Computed values

At the DFT (r2SCAN) level, YPdAuIn (F-43m, #216) shows an imaginary part of the interband dielectric function at 0.5 eV of 82, an imaginary part of the interband dielectric function at 0.75 eV of 52, an imaginary part of the interband dielectric function at 1 eV of 35, an imaginary part of the interband dielectric function at 1.25 eV of 20, an imaginary part of the interband dielectric function at 1.5 eV of 13 and an imaginary part of the interband dielectric function at 2 eV of 7.1.
According to DFT (r2SCAN), Ni2RhSi2 (C2/m, #12) has an imaginary part of the interband dielectric function at 0.5 eV of 45, an imaginary part of the interband dielectric function at 0.75 eV of 34, an imaginary part of the interband dielectric function at 1 eV of 35, an imaginary part of the interband dielectric function at 1.25 eV of 25, an imaginary part of the interband dielectric function at 1.5 eV of 20 and an imaginary part of the interband dielectric function at 2 eV of 18.